Simulation summary

[r2SCAN+rVV10] TiTa2Te4Se2 (space group P3m1): energy above hull = 103 meV/atom, cohesive energy = 4.75 eV/atom, states at Fermi level = 0.55 per eV per atom, unenhanced Sommerfeld coefficient = 11.70 mJ/(mol K²), density = 7.49 g/cm³, formation energy with spin-orbit coupling = -0.635 eV/atom
[r2SCAN meta-GGA] Ni5Sr2Ge4 (space group Fmmm, #69): energy above hull = 69 meV/atom, cohesive energy = 4.27 eV/atom, states at Fermi level = 0.68 per eV per atom, unenhanced Sommerfeld coefficient = 17.6 mJ/(mol K²), density = 6.67 g/cm³
[r2SCAN meta-GGA] YSc2RhIn3Ge2 (space group Amm2): energy above hull = 51 meV/atom, cohesive energy = 4.35 eV/atom, states at Fermi level = 0.29 per eV per atom, unenhanced Sommerfeld coefficient = 6.21 mJ/(mol K²), density = 6.94 g/cm³
[r2SCAN meta-GGA] InAuPtBa (space group R3m, #160): energy above hull = 76 meV/atom, cohesive energy = 4.11 eV/atom, states at Fermi level = 0.48 per eV per atom, unenhanced Sommerfeld coefficient = 4.48 mJ/(mol K²), density = 10.01 g/cm³, formation energy with spin-orbit coupling = -0.704 eV/atom
[r2SCAN meta-GGA] Pt2AgF11 (space group I4/mcm, #140): energy above hull = 59 meV/atom, cohesive energy = 3.06 eV/atom, states at Fermi level = 0.68 per eV per atom, unenhanced Sommerfeld coefficient = 22.4 mJ/(mol K²), density = 5.76 g/cm³, formation energy with spin-orbit coupling = -1.392 eV/atom
[r2SCAN meta-GGA] Pd6Cu2B (space group Fm-3m): energy above hull = 39 meV/atom, cohesive energy = 4.44 eV/atom, states at Fermi level = 0.40 per eV per atom, unenhanced Sommerfeld coefficient = 8.46 mJ/(mol K²), density = 10.39 g/cm³
[r2SCAN meta-GGA] Cr2EuB6 (space group Immm, #71): energy above hull = 2 meV/atom, cohesive energy = 5.62 eV/atom, states at Fermi level = 0.38 per eV per atom, unenhanced Sommerfeld coefficient = 8.10 mJ/(mol K²), density = 6.36 g/cm³
[r2SCAN meta-GGA] CuPdNiSb (space group F-43m, #216): energy above hull = 115 meV/atom, cohesive energy = 3.92 eV/atom, states at Fermi level = 0.45 per eV per atom, unenhanced Sommerfeld coefficient = 4.28 mJ/(mol K²), density = 10.07 g/cm³, formation energy with spin-orbit coupling = -0.114 eV/atom
[r2SCAN meta-GGA] CuNi3La (space group Imma, #74): energy above hull = 65 meV/atom, cohesive energy = 4.53 eV/atom, states at Fermi level = 0.58 per eV per atom, unenhanced Sommerfeld coefficient = 6.85 mJ/(mol K²), density = 7.82 g/cm³
[r2SCAN meta-GGA] InPt2Mg3 (space group Cmmm, #65): energy above hull = 117 meV/atom, cohesive energy = 3.76 eV/atom, states at Fermi level = 0.30 per eV per atom, unenhanced Sommerfeld coefficient = 4.26 mJ/(mol K²), density = 9.24 g/cm³, formation energy with spin-orbit coupling = -0.587 eV/atom
[r2SCAN meta-GGA] Mn3Mo2Si (space group R-3m, #166): energy above hull = 60 meV/atom, cohesive energy = 4.42 eV/atom, states at Fermi level = 0.58 per eV per atom, unenhanced Sommerfeld coefficient = 8.22 mJ/(mol K²), density = 8.09 g/cm³
[r2SCAN meta-GGA] CuMnTi2 (space group P4/mmm, #123): energy above hull = 15 meV/atom, cohesive energy = 4.25 eV/atom, states at Fermi level = 0.89 per eV per atom, unenhanced Sommerfeld coefficient = 8.36 mJ/(mol K²), density = 6.53 g/cm³
[r2SCAN meta-GGA] CuNi9Ti2 (space group P4/mmm, #123): energy above hull = 29 meV/atom, cohesive energy = 4.88 eV/atom, states at Fermi level = 0.63 per eV per atom, unenhanced Sommerfeld coefficient = 17.8 mJ/(mol K²), density = 8.52 g/cm³
[r2SCAN+rVV10] niobium trisulphide-HP (NbS3): energy above hull = 0.0 meV/atom, cohesive energy = 4.97 eV/atom, states at Fermi level = 0.11 per eV per atom, unenhanced Sommerfeld coefficient = 1.08 mJ/(mol K²), density = 4.16 g/cm³; vs lab value: NbS3 (distorted ZrSe3 type, P-1): density = 4.143 g/cm³
[r2SCAN meta-GGA] YPt4Zn8 (space group I4/mmm): energy above hull = 52 meV/atom, cohesive energy = 3.54 eV/atom, states at Fermi level = 0.37 per eV per atom, unenhanced Sommerfeld coefficient = 11.3 mJ/(mol K²), density = 11.27 g/cm³, formation energy with spin-orbit coupling = -0.557 eV/atom
[r2SCAN meta-GGA] Ca4SiSb (space group P4/mmm): energy above hull = 22 meV/atom, cohesive energy = 3.37 eV/atom, states at Fermi level = 0.44 per eV per atom, unenhanced Sommerfeld coefficient = 6.24 mJ/(mol K²), density = 2.69 g/cm³, formation energy with spin-orbit coupling = -0.781 eV/atom
[r2SCAN+rVV10] MnCsS3 (space group P-1, #2): energy above hull = 61 meV/atom, cohesive energy = 3.63 eV/atom, states at Fermi level = 0.30 per eV per atom, unenhanced Sommerfeld coefficient = 3.50 mJ/(mol K²), density = 3.48 g/cm³
[r2SCAN meta-GGA] FeErC2 (space group Amm2, #38): energy above hull = 29 meV/atom, states at Fermi level = 0.40 per eV per atom, unenhanced Sommerfeld coefficient = 3.76 mJ/(mol K²), density = 8.59 g/cm³, net moment without 4f moments = 0.00 μB per formula unit
[r2SCAN meta-GGA] InIr4B4 (space group P42/n, #86): energy above hull = 55 meV/atom, cohesive energy = 6.39 eV/atom, states at Fermi level = 0.19 per eV per atom, unenhanced Sommerfeld coefficient = 4.05 mJ/(mol K²), density = 13.21 g/cm³, formation energy with spin-orbit coupling = -0.182 eV/atom
[r2SCAN meta-GGA] Ti (space group R-3m): energy above hull = 49 meV/atom, cohesive energy = 4.64 eV/atom, states at Fermi level = 1.03 per eV per atom, unenhanced Sommerfeld coefficient = 2.43 mJ/(mol K²), density = 4.58 g/cm³; vs lab value: Ti (P63/mmc): cohesive energy = 4.85 eV per atom (0 K), Sommerfeld coefficient = 3.32 mJ/(mol K²) (normal state, low-temperature specific heat); Ti (phase not stated): density = 4.51 g/cm³ (one of several solid forms)
[r2SCAN meta-GGA] rock-salt yttrium monosulphide (YS) (space group Fm-3m, #225): energy above hull = 0.0 meV/atom, cohesive energy = 5.80 eV/atom, states at Fermi level = 0.45 per eV per atom, unenhanced Sommerfeld coefficient = 2.12 mJ/(mol K²), density = 4.76 g/cm³; vs lab value: Sommerfeld coefficient = 3 mJ/(mol K²) (single crystal, uncertainty 0.001, thermal relaxation calorimetry), density = 4.92 g/cm³ (cubic)
[r2SCAN meta-GGA] Rh9RuTi2 (space group P4/mmm, #123): energy above hull = 16 meV/atom, cohesive energy = 5.83 eV/atom, states at Fermi level = 0.72 per eV per atom, unenhanced Sommerfeld coefficient = 20.5 mJ/(mol K²), density = 11.21 g/cm³
[r2SCAN+rVV10] CeAg2Rb3Br9 (space group C2/m, #12): energy above hull = 41 meV/atom, cohesive energy = 3.28 eV/atom, states at Fermi level = 0.65 per eV per atom, unenhanced Sommerfeld coefficient = 22.9 mJ/(mol K²), density = 4.36 g/cm³
[r2SCAN meta-GGA] FeZr2P (space group P21/m, #11): energy above hull = 124 meV/atom, cohesive energy = 5.68 eV/atom, states at Fermi level = 0.52 per eV per atom, unenhanced Sommerfeld coefficient = 4.88 mJ/(mol K²), density = 6.52 g/cm³
[r2SCAN meta-GGA] Al2Ni3Y (space group P6/mmm, #191): energy above hull = 13 meV/atom, cohesive energy = 4.81 eV/atom, states at Fermi level = 0.46 per eV per atom, unenhanced Sommerfeld coefficient = 6.54 mJ/(mol K²), density = 6.02 g/cm³
[r2SCAN meta-GGA] GaInAuCa (space group C2/m, #12): energy above hull = 1 meV/atom, cohesive energy = 3.32 eV/atom, states at Fermi level = 0.28 per eV per atom, unenhanced Sommerfeld coefficient = 2.64 mJ/(mol K²), density = 8.11 g/cm³, formation energy with spin-orbit coupling = -0.654 eV/atom
[r2SCAN meta-GGA] Pd4CaSrGe2 (space group P-6m2, #187): energy above hull = 66 meV/atom, cohesive energy = 4.20 eV/atom, states at Fermi level = 0.48 per eV per atom, unenhanced Sommerfeld coefficient = 9.12 mJ/(mol K²), density = 7.02 g/cm³
[r2SCAN+U+rVV10] NiKBr4 (space group P-1, #2): energy above hull = 123 meV/atom, states at Fermi level = 0.26 per eV per atom, unenhanced Sommerfeld coefficient = 3.72 mJ/(mol K²), density = 4.15 g/cm³
[r2SCAN+rVV10] Bi5La8As (space group I-4, #82): energy above hull = 35 meV/atom, cohesive energy = 4.73 eV/atom, states at Fermi level = 0.91 per eV per atom, unenhanced Sommerfeld coefficient = 30.0 mJ/(mol K²), density = 8.00 g/cm³, formation energy with spin-orbit coupling = -1.170 eV/atom
[r2SCAN meta-GGA] Rh3TiZr2 (space group Immm, #71): energy above hull = 0.0 meV/atom, cohesive energy = 6.28 eV/atom, states at Fermi level = 0.39 per eV per atom, unenhanced Sommerfeld coefficient = 5.58 mJ/(mol K²), density = 8.79 g/cm³
[r2SCAN meta-GGA] Al4Zr2C5 (space group R-3m, #166): energy above hull = 29 meV/atom, cohesive energy = 6.31 eV/atom, states at Fermi level = 0.17 per eV per atom, unenhanced Sommerfeld coefficient = 4.5 mJ/(mol K²), density = 4.40 g/cm³
[r2SCAN meta-GGA] PdSbAs (space group P213, #198): energy above hull = 11 meV/atom, cohesive energy = 3.51 eV/atom, states at Fermi level = 0.25 per eV per atom, unenhanced Sommerfeld coefficient = 1.74 mJ/(mol K²), density = 8.13 g/cm³, formation energy with spin-orbit coupling = -0.332 eV/atom